{"compound": "hexagonal Al₂FeNb₆", "space_group": "P6̄2m, No. 189", "method": "r2SCAN+rVV10", "cell volume [Å³]": 150.7, "number of formula units Z": 1, "volume per atom [Å³]": 16.74}
{"compound": "cubic SnPtY", "space_group": "F4̄3m, No. 216", "method": "HSE06", "cell volume [Å³]": 288.9, "number of formula units Z": 4}
{"compound": "cubic AuBa₂As", "space_group": "Fm3̄m, No. 225", "method": "r2SCAN+D4", "cell volume (Z = 4) [Å³]": 502.2}
{"compound": "Al2GaP2As", "space_group": "Imm2", "method": "PET-MAD-S 1.6 (machine-learned potential)", "cell volume [Å³]": 254.8, "number of formula units Z": 2, "volume per atom [Å³]": 21.23}
{"compound": "Mn2Rh", "space_group": "Cmcm", "method": "r²SCAN", "cell volume [Å³]": 167.3, "number of formula units Z": 4}
{"compound": "TlSe-type InKS₂", "method": "PBEsol", "cell volume [Å³]": 394.8, "number of atoms in the cell": 16, "volume per atom [Å³]": 24.68}
{"compound": "IrCu3", "space_group": "Pmmm", "method": "HSE06", "cell volume [Å³]": 50.68, "number of formula units Z": 1}
{"compound": "monoclinic Co₂Cu₆Sr₅Ba₃O₂₄", "space_group": "Cm, No. 8", "method": "r²SCAN", "cell volume [Å³]": 1882, "number of formula units Z": 4}
{"compound": "cubic GaNiFe₂", "space_group": "F4̄3m, No. 216", "method": "SevenNet-0 (machine-learned potential)", "cell volume [Å³]": 191.0, "number of formula units Z": 4}
{"compound": "rhombohedral Mg₂YSbO₆", "space_group": "R3, No. 146", "method": "r²SCAN", "cell volume (hexagonal axes) [Å³]": 350.4, "number of atoms in the cell": 30}
{"compound": "tetragonal ordered Ta₀.₅Nb₀.₅Pd₆Zn", "space_group": "I4/mmm, No. 139", "method": "HISS", "cell volume (32 atoms) [Å³]": 475.3}
{"compound": "orthorhombic Ag₃Sc₂Ge₃", "space_group": "Pmmn, No. 59", "method": "r²SCAN", "cell volume (Z = 2) [Å³]": 293.0}
{"compound": "KHgSbSe3", "space_group": "P21/c", "method": "r2SCAN+rVV10", "cell volume (24 atoms) [Å³]": 709.2}
{"compound": "chalcopyrite BeGeN₂", "method": "HSE06", "cell volume (16 atoms) [Å³]": 146.1, "volume per atom [Å³]": 9.130}
{"compound": "monoclinic Ga₄La₂Ba₆O₁₅", "space_group": "Cc, No. 9", "method": "r²SCAN", "cell volume (Z = 4) [Å³]": 1727, "volume per atom [Å³]": 15.99}
{"compound": "trigonal SnSi₅", "space_group": "P3m1, No. 156", "method": "PBEsol", "cell volume (6 atoms) [Å³]": 133.2}
{"compound": "rhombohedral BiRbO₂", "space_group": "R3̄m, No. 166", "method": "PBE", "cell volume (hexagonal axes) [Å³]": 229.6, "number of atoms in the cell": 12, "volume per atom [Å³]": 19.13}
{"compound": "trigonal Mg₂LiKH₆", "space_group": "P3̄1m, No. 162", "method": "r²SCAN", "cell volume [Å³]": 140.7, "number of formula units Z": 1}
{"compound": "trigonal Zn₃CuLi₂", "space_group": "P3̄m1, No. 164", "method": "r²SCAN", "cell volume [Å³]": 78.36, "number of atoms in the cell": 6}
{"compound": "tetragonal NbTiHf₂N", "space_group": "P4/mmm, No. 123", "method": "SevenNet-0 (machine-learned potential)", "cell volume (5 atoms) [Å³]": 86.92, "volume per atom [Å³]": 17.38}
{"compound": "AlBSb2", "space_group": "P-4m2", "method": "r2SCAN0", "cell volume [Å³]": 184.2, "number of atoms in the cell": 8}
{"compound": "monoclinic Co₂Y₂Si₂C", "space_group": "C2/m, No. 12", "method": "r²SCAN", "cell volume [Å³]": 213.9, "number of formula units Z": 2}
{"compound": "monoclinic PtHfS₄", "space_group": "P2/m, No. 10", "method": "PBE+D3(BJ)", "cell volume [Å³]": 118.5, "number of formula units Z": 1, "volume per atom [Å³]": 19.75}
{"compound": "triclinic RuLaBa₂O₆", "space_group": "P1̄, No. 2", "method": "PBEsol", "cell volume [Å³]": 154.1, "number of atoms in the cell": 10, "volume per atom [Å³]": 15.41}